crystal & space group & system & functional & result \\
\hline
Co$_2$PtS$_3$ & P$\bar{4}$m2 & transition: Néel & r2SCAN linear response & linear-response Curie–Weiss temperature Θ$_{CW}$ -598 K \\
Ac$_2$MnFeO$_6$ & P$\bar{1}$ & transition: Curie & PBE+U linear response & linear-response Curie–Weiss temperature Θ$_{CW}$ 582 K; energy width of the spin-wave dispersion from a linear-response (LR) calculation 179 meV; spin stiffness D from linear-response theory 214 meV Å² \\